Simulation summary

AgPdO3 (space group R-3) / GGA-PBEsol / net magnetic moment μ: 0.0 μB/atom
CuSiO3 (space group Pmma) / r2SCAN+rVV10 / ρ: 4.14 g/cm3 / E_hull (compound itself excluded from the hull): 52 meV atom⁻¹ / cohesive energy: 5.60 eV/atom
CrFeP2 (space group Pmc21, orthorhombic) / r²SCAN / volume per atom: 12 Å^3/atom
CH4O2Se (space group P-1, triclinic) / r2SCAN+D4 / ρ: 2.58 g/cm3 / E_hull (compound itself excluded from the hull): 322 meV atom⁻¹
YNiBC (space group P4/nmm) / LDA / formation energy per atom: -0.6 eV/atom
ordered In0.5Ga0.5N(010) surface (space group Cm, monoclinic), 5.0 Å thin film / r2SCAN+D3(BJ)-ATM / surface IP: 5.5 eV
LaIn3O6 (space group R-3) / a calculation of effective masses (r2SCAN on HSE06's structure, without spin-orbit coupling) / ⟨m_h*⟩: 4.99 m_e / electron density-of-states effective mass: 0.37 m_e / lightest principal electron mass: 0.36 m_e / maximum directional electron effective mass: 0.41 m_e / vertical energy gap from the conduction band edge to the next band up: 2.65 eV / valence-band DOS effective mass: 22.22 m_e
HfTaC2 (space group P4/nmm, tetragonal), 2/2 superlattice / GGA-PBEsol / bulk modulus B: 295 GPa
LiSrAs (space group Pnma, orthorhombic) / r2SCAN with spin-orbit coupling / r2SCAN VBM valley splitting: 0.000 meV
BaPbZr2O6 (space group Amm2, orthorhombic), -2.4% (001) biaxial strain / PET-OMat-S (machine-learned potential) / E_strain: 12.95 meV atom⁻¹ / mean in-plane stress (negative in compression): -5.378 GPa
YAc3Nb4O16 (space group P-4, tetragonal) / r2SCAN+rVV10 / formation energy per atom: -3.5 eV/atom
lithium metaantimonate (LiSbO3) (space group C2/m, monoclinic) / r²SCAN / ρ: 5.06 g/cm3 / E_hull (compound itself excluded from the hull): 16 meV atom⁻¹ / cohesive energy: 4.37 eV/atom
antifluorite dilithium selenide, +1% (001) biaxial strain / LDA / m_e*: 0.37 m_e
antifluorite Li2Te (space group Fm-3m) / GGA-PBEsol / lowest ω_opt(Γ) (< 0 if imaginary): 261.7 cm⁻¹ / orientation-averaged phonon thermal conductivity at 300 K: 8.763 W m-1 K-1 / isotopically pure lattice thermal conductivity κ_pure at 300 K, averaged over x, y and z: 9.493 W m-1 K-1
ordered Ge0.5Si0.5P (space group R3m, rhombohedral) / r²SCAN / formation energy per atom: -0.1 eV/atom
MgCd2WO6 (space group R3, rhombohedral) / the Bethe-Salpeter equation (on r2SCAN's bands) / lowest singlet exciton binding energy from the Bethe–Salpeter equation: 0.916 eV / energy of the first bright exciton relative to the lowest singlet exciton: 232 meV / energy spacing from the lowest singlet exciton (S_1) to the first nondark one: 0.000 meV / total oscillator strength f_tot of the first bright exciton: 0.88 per nm³ / oscillator strength of the first bright exciton along its strongest polarization direction: 1.3 per nm³ / singlet–triplet energy gap ΔE_ST: 250.9 meV